- Sc4Co2NiIr in R-3m, No. 166: r2SCAN meta-GGA wavelength (dip in reflectance) 530 nm, reflectance (dip in reflectance) 41 %